Simulation summary

Ti₂₂Ta₂O₄₉ (Pmm2); r2SCAN+U (remark: the crystal is unstable); energy to give off O2: 1.07 eV per molecule